| Compound | Symmetry | Case | experiment | Functional | Remark | Formation energy [eV per atom] |
|---|---|---|---|---|---|---|
| ZrTi3N2 | Imma | - | - | PBEsol | - | -1.40 |
| V<sub>2</sub>CuGe | Ama2, #40 | - | - | r²SCAN | - | -0.04 |
| TaV<sub>3</sub>O<sub>10</sub> | P1, #1 | - | - | HSE06 | - | -2.42 |
| ZrTi<sub>2</sub>N<sub>4</sub> | Cmcm, #63 | - | - | r²SCAN | - | -1.73 |
| Mn<sub>7</sub>Fe | Fm-3m, #225 | - | - | r²SCAN | - | 0.06 |
| Rb2Pr2PaSe6 | C2/m | - | - | r2SCAN+rVV10 | - | -1.90 |
| NaCl-type DyS | - | - | - | r²SCAN | - | -2.28 |
| EuMg<sub>2</sub>Sb<sub>2</sub> | P-3m1, #164 | - | - | BLYP | - | -0.83 |
| TiSiC2 | P-4m2 | - | - | PBEsol | - | -0.12 |
| Hf<sub>6</sub>MoSb<sub>2</sub> | P-62m, #189 | - | - | r²SCAN | - | -0.36 |
| KNi<sub>5</sub>Ge<sub>3</sub> | P4/mmm, #123 | - | - | r²SCAN | - | -0.17 |
| Zr<sub>3</sub>Sn | Pmmn, #59 | - | - | optB86b-vdW | doubtful: it includes the strain energy of another functional's geometry | -0.38 |
| CsKTe | F-43m, #216 | - | - | HSE06 | - | -1.11 |
| Ni<sub>0.75</sub>Fe<sub>0.25</sub>WO<sub>4</sub> | P2/c, #13 | random alloy | - | r2SCAN+U | - | -1.96 |
| Mg<sub>8</sub>Ag<sub>2</sub>In | C2/m, #12 | - | - | r²SCAN | - | -0.05 |
| CaMgPd<sub>2</sub>Al<sub>2</sub> | P-3m1, #164 | - | - | GAM | doubtful: it relaxed to a cell whose proportions differ from the given one's by over 8% | -0.34 |
| BaCaMg | P4/nmm, #129 | - | - | r2SCAN+SOC | - | -0.04 |
| Au7P10I | P-62m | - | - | r²SCAN | - | -0.18 |
| ZrCu<sub>3</sub>Si<sub>2</sub> | C2/m, #12 | - | - | r²SCAN | - | -0.40 |
| CaMgPd<sub>2</sub> | P4/mmm, #123 | - | - | r²SCAN | - | -0.65 |
| KB<sub>3</sub>O<sub>5</sub> | P2<sub>1</sub>/c, #14 | - | K2B6O10 (phase not stated): formation enthalpy = -1107.4 kcal/mol (polycrystal, 298 K, solution calorimetry) | r2SCAN+rVV10 | - | -2.61 |
| MgGeSe3 | R-3 | - | - | LDA | - | -0.47 |
| ordered In<sub>0.2</sub>Ga<sub>0.6</sub>Al<sub>0.2</sub> | C2/m, #12 | - | - | r²SCAN | - | 0.09 |
| TlPbI<sub>3</sub> | Pnma, #62 | - | - | SCAN+rVV10 | doubtful: it includes the strain energy of another functional's geometry | -0.88 |
| ordered In<sub>0.8</sub>Al<sub>0.2</sub>As | Imm2, #44 | - | - | LDA | doubtful: it includes the strain energy of another functional's geometry | -0.25 |
| Pa2SnSb3 | P-4m2 | - | - | r²SCAN | - | -0.59 |
| Sc<sub>6</sub>GeSb<sub>2</sub>Te<sub>3</sub> | C2/m, #12 | - | - | r²SCAN | - | -1.23 |
| Nd<sub>2</sub>CuGe<sub>2</sub>O<sub>8</sub> | Cm, #8 | - | - | r2SCAN+U | - | -2.56 |
| CsInTe<sub>2</sub> | C2/c, #15 | - | - | LAK | - | -0.94 |
| NaCuMnSe3 | P21/m | - | - | r²SCAN | - | -0.73 |
| Rh2In3 | P-3m1 | - | - | LAK | doubtful: it includes the strain energy of another functional's geometry | -0.42 |
| BaLa2TiO6 | C2/m | - | - | r2SCAN+D3(BJ)-ATM | - | -3.40 |